Simulation summary

| formula | space group | case | theory | remark | result |
|---|---|---|---|---|---|
| IrAgCa2O6 | P1 | - | r2SCAN meta-GGA | - | elastic constant C45 1.7 GPa; elastic constant C46 -4.0 GPa; elastic constant C56 -0.6 GPa |
| MoTiAl2 | P4/mmm | - | SevenNet-l3i5 (machine-learned potential) | doubtful: the cell is unstable against strain in DFT | GH 33.34 GPa; Young's modulus (Voigt–Reuss–Hill average) 92.66 GPa; elastic modulus C11 163.5 GPa; elastic modulus C12 149.3 GPa; elastic modulus C13 115.9 GPa; elastic modulus C33 174.9 GPa |
| (110) CaSrSi surface | F-43m | 10.4 Å film | HSE06 hybrid DFT | - | calculated bandgap 0.74 eV |
| RuCr4Ta5 | P4/mmm | - | r2SCAN meta-GGA | - | plasma frequency ωp 4.56 eV; rms electron group velocity at EF 4.54 ×10⁵ m/s; ρ0 × λ 11.7 ×10⁻¹⁶ Ω m²; smallest intraband plasma frequency 3.32 eV; largest intraband plasma frequency 5.07 eV; ρλ product along the best axis 9.24 ×10⁻¹⁶ Ω m² |
| ordered ZnTe0.25S0.25Se0.5 | Cm | -2.4% uniaxial strain along [010] | r2SCAN meta-GGA | - | total energy per atom referenced to zero strain 3.679 meV/atom; axial stress under uniaxial loading (tensile positive) -2.054 GPa |
| ZrHfMgN3 | C2/m | - | r2SCAN meta-GGA | - | shear elastic modulus 161 GPa; Young's modulus 391 GPa |
| Mg2In | P-1 | - | r2SCAN meta-GGA | metallic, and in good metals electrons carry most of the heat | B/G ratio 2.38; compressional wave velocity 4.18 km s⁻¹; transverse sound velocity 2.17 km s⁻¹; average elastic wave velocity vm 2.43 km s⁻¹; Debye characteristic temperature 256 K; minimum lattice thermal conductivity 0.60 W/(m·K) |
| TiIr2Ge | I4/mmm | - | r2SCAN meta-GGA | - | absolute value of eQV_zz/h at the germanium nucleus 17.8 MHz; highest ν_NQR(Ge) 2.96 MHz |
| (211) CsCl-type HgLi surface | Pm-3m | - | r2SCAN meta-GGA | - | surface energy 0.62 J/m2 |
| C26H46Si2 | P-1 | - | r2SCAN+rVV10 shifted to the HSE06 gap | - | direct optical absorption onset E_onset at 1 μm⁻¹ 6.27 eV; calculated excess of the optical onset over the energy gap 0.02 eV; direct optical absorption onset E_onset at 10 μm⁻¹ 6.27 eV; α_dir(589 nm) 0.00 per μm; limiting efficiency of a 0.5-micrometre-thick solar cell based on the direct absorption spectrum 0.0 % |
| TiSi(111)/Si(001) contact | - | - | HSE06 hybrid DFT | an idealized interface; the same calculation in r2SCAN failed its lab check | n-type Schottky barrier ΦBn 0.52 eV; p-type SBH 0.63 eV |
| YGaS3 | Ama2 | F on S's site, site 4b at 0.25 0.39 0.71 | r2SCAN+rVV10 with HSE06 band edges | - | zero-phonon line energy E_ZPL for capture of a hole by the defect with charge 0 1.88 eV; relaxation energy E_rel (hole capture, initial charge 0) 0.92 eV; avg. phonon energy (h⁺ capture at q = 0) 29 meV; lower-bound Huang-Rhys factor for capture of a hole by the defect with charge 0 32.1; classical hole capture barrier (q = 0) 0.25 eV; photoluminescence peak energy for radiative recombination of a valence-band hole with the defect in charge state 0 0.96 eV |
| (110) AlFeMnTi surface | F-43m | 6.2 Å film | GAM | doubtful: it includes the strain energy of another functional's geometry | surface energy 2.32 J/m2 |
| CdAu4Ca5 | P4/mmm | - | DFT-LDA | doubtful | density of electronic states g(E) within roughly 0.2 eV on either side of the Fermi level 0.669 states/eV per atom |
| SnCu2BaS4 | P3_121 | H in an interstitial position | r2SCAN with HSE06 band edges | - | trap level Et − Ev (-/+) 0.98 eV; trap depth Ec − Et (-/+) 0.62 eV |
| ScCo4Ga3 | P4/mmm | - | r2SCAN meta-GGA | - | calculated bandgap 0.00 eV |
| YBaKBr6 | P-31c | - | r2SCAN+rVV10 | - | conduction-band effective mass 3.40 m_0 |
| Ag2CdSnTe3S | Cm | interstitial O | the study of a defect (r2SCAN+rVV10, against HSE06's band edges) | - | ΔHf of the defect at EF = E_VBM + Eg/2 in its most favorable growth limit 1.62 eV; ΔEf of the interstitial (EF at mid-gap, μ of the pure element) -0.95 eV |
| Np3PbRb4O12 | Im-3m | - | r2SCAN meta-GGA | - | total magnetic moment per atom 0.00 μB per atom |
| Zn6Ag5Y3 | Immm | - | r2SCAN meta-GGA | - | PDOS(EF) of yttrium 4d orbitals per eV per atom of Y 0.99; PDOS(EF) of silver 4d orbitals per eV per atom of Ag 0.042; PDOS(EF) of zinc 3d orbitals per eV per atom of Zn 0.007 |
| Mn7GaN2 | P4/mmm | - | r2SCAN meta-GGA | - | volume per atom 12.5 Å^3/atom |
| NbLaCa2O6 | R3 | - | r2SCAN meta-GGA | - | square of the largest thickness-shear coupling factor k 9.5 %; thin-film piezo coefficient e31f (max.) 0.87 C/m²; energy harvesting figure of merit in the optimum orientation 3.8 GPa |
| MgSnF4 | C2 | - | r2SCAN+rVV10 | - | Vzz(Sn) -21.8 ×10²¹ V/m²; η of the EFG at Sn 0.47 |
| BSi2As | I-42d | at 1.5 GPa | HSE06 hybrid DFT | - | relative volume variation -1.251 % |